Q: What does r²SCAN give for monoclinic Ca3Ce2PuP6 (space group C2/m)?
A: The average electron effective mass is 48.00 m0.